Simulation summary

orthorhombic InGa3As2Sb2 (Cmm2) by DFT (LDA) (remark: doubtful: it includes the strain energy of another functional's geometry) -> E_form -0.15 eV atom⁻¹
tetragonal Co2Ni2GeSi (P4mm), in the unit cell of Pd2Ni2GeSi by DFT (r2SCAN) -> max. atomic spin moment ms 1.293 Bohr magnetons
orthorhombic Na2SiO3 (Cmc2_1) by hybrid DFT (HSE06) -> calculated band gap Eg 5.75 eV
orthorhombic TmIrGe (Pnma) by DFT (r2SCAN) -> average QTAIM atomic volume of Tm 14.4 Å^3, average QTAIM atomic volume of Ir 23.2 Å^3, average QTAIM atomic volume of Ge 16.4 Å^3
Sr2AuAl (R3m) by OFR2 -> volume per atom 34.8 A^3/atom
cubic IrCuGa2 (Fm-3m) by DFT (r2SCAN) -> volume per atom 13.7 A^3/atom
half-Heusler ScPtSb by MACE-MPA-0 (machine-learned potential) -> E_form -1.18 eV atom⁻¹
orthorhombic YRhGe2 (Immm), (001) surface plane, top layer a half-occupied layer of Y, then 2 Ge by DFT (r2SCAN) -> surface energy 1.30 J m-2
tetragonal MgSe (P4_2/mnm) by DFT (r2SCAN) -> static dielectric constant ε0 6.5
hexagonal Sr2NiAgAs2 (P-6m2) by DFT (r2SCAN) -> As 4p PDOS per atom integrated over occupied states 4.5, normalized first moment of the occupied As 4p projected density of states about EF -2.55 eV
BaGa2Se4 (I422) by r2SCAN+rVV10 and r2SCAN -> maximum longitudinal piezoelectric coefficient e33* 0.00 C/m2, effective d33 along the optimum direction 0.0 pC/N, max. shear d coefficient 6.5 pC/N, magnitude of the hydrostatic piezoelectric coefficient dh 0.0 pC/N, maximum longitudinal piezoelectric voltage coefficient 0.0 mV m/N, maximum thickness-mode electromechanical coupling coefficient k_t² 0.0 %
1T-ZrS2 by optB86b-vdW -> E_form -1.64 eV atom⁻¹ [experimental value: formation enthalpy -135.3 kcal/mol (298 K)]
tetragonal PbSiP2 (I-42d) by HSE06+D3 -> E_form -0.03 eV atom⁻¹
In0.5Ga0.5As0.6875P0.3125/In0.25Ga0.75As on In0.25Al0.75As(001) by HSE06 + spin-orbit coupling -> conduction-band edge of the second layer above that of the first layer -0.0892 eV, valence-band edge of the first layer above that of the second layer -0.105 eV, calculated energy gap of the first layer 1.05 eV, calculated energy gap of the second layer 0.860 eV
Na3MnCr2O6 (C2/m) by r2SCAN+U -> Vzz(Mn) -5.73 ×10²¹ V/m², EFG asymmetry parameter η at the Mn site 0.86, magnitude of the Mn quadrupole coupling constant 45.7 MHz, maximum manganese nuclear quadrupole resonance (NQR) frequency 12.4 MHz, Vzz(Cr) 2.48 ×10²¹ V/m², EFG asymmetry parameter η at the Cr site 0.52
orthorhombic HfZr2N (Cmmm) by hybrid DFT (HSE06) -> electronic density of states near the Fermi level (within about 0.2 eV) 0.366 states/eV per atom, mean carrier speed at the Fermi energy 5.494 10⁵ m/s
BaSr3Mg2As4 (Cm) by hybrid DFT (HSE06) -> calculated minimum direct band gap 1.685 eV
La2S3 (Pnma), interstitial S by hybrid DFT (HSE06) -> E(2+/0) - E_VBM 0.67 eV, E_CBM - E(2+/0) 1.06 eV, E(0/2−) - E_VBM 1.69 eV, E_CBM - E(0/2−) 0.04 eV
tetragonal MnO2 (P4_2/m) by r2SCAN+U and HSE06 -> static dielectric constant ε0 10.6 [experimental value: MnO2 (pyrolusite, P42/mnm): static permittivity 12.8]
Rb2PbAs2O7 (C2/c) by DFT (r2SCAN) -> Vzz(As) 14.6 ×10²¹ V/m², EFG asymmetry parameter η at the As site 0.14, magnitude of the As quadrupole coupling constant 109 MHz, maximum arsenic nuclear quadrupole resonance (NQR) frequency 54.9 MHz
rhombohedral Li3SrFeN3 (R-3) by DFT (r2SCAN) -> minimum Fe–N interatomic distance 1.76 Å, minimum Li–N interatomic distance 2.05 Å, minimum Sr–N interatomic distance 2.63 Å
Ti5HgPbB8 (P3m1) by DFT (r2SCAN) -> volume per atom 11.1 A^3/atom
cubic CdIn2Se2S2 (F-43m), (311) surface plane by r2SCAN+rVV10 -> surface energy 0.57 J m-2
Tl2CeNp2Se6 (C2/m) by r2SCAN+rVV10 -> energy separation between the spin-up and spin-down valence band maxima 0.64 eV, spin splitting between the conduction band edges 0.95 eV
HfZrO4, Al migration by the interstitial mechanism, ordered ferroelectric, charge +3 by RPA+ on r2SCAN's orbitals (remark: this method missed its lab check) -> [1 0 0] migration barrier 2.19 eV
orthorhombic CrVO4 by r2SCAN+U -> ΔE_hull 0.0 meV/atom, D_calc 4.01 g/cm3
Hf3WAl8 (R3m) by DFT (r2SCAN) -> 11 component of the elastic stiffness tensor in Voigt notation 268 GPa, 12 component of the elastic stiffness tensor in Voigt notation 70.6 GPa, 13 component of the elastic stiffness tensor in Voigt notation 78.1 GPa, 33 component of the elastic stiffness tensor in Voigt notation 258 GPa, 44 component of the elastic stiffness tensor in Voigt notation 104 GPa, 14 component of the elastic stiffness tensor in Voigt notation 7.6 GPa
BeS(110) [F-43m] deposited on CuAlTe2(110) [I-42d] by r2SCAN+rVV10 -> work per unit area to separate the interface into two free surfaces 0.145 J m-2, shortest interatomic distance across the interface 2.42 Å, interfacial dipole energy -0.00303 eV
rhombohedral Tl2Ga2AlSb5 (R3m) by PET-OMAD-S (machine-learned potential) -> lowest zone-center optical phonon frequency (negative if imaginary) 18.98 cm-1
TiPdGe (P-62m) by DFT (r2SCAN) -> L* value 76, CIELAB a* (+ red, − green) -3, b* value 2, CIE 1976 a,b chroma 4
tetragonal Ba2Pd4AgSb3 (P-4m2) by DFT (r2SCAN) -> E_form -0.79 eV atom⁻¹
monoclinic CsHSeO4 (P2_1/c), positive charge carriers (holes) by HSE06 + spin-orbit coupling (remark: The holes are so heavy that they may hop rather than move in bands, which the calculation assumes) -> maximum PF/τ at 300 K 3.6 ×10¹⁰ W/(m K² s), maximum PF/τ at 600 K 3.5 ×10¹⁰ W/(m K² s), maximum PF/τ at 900 K 3.0 ×10¹⁰ W/(m K² s)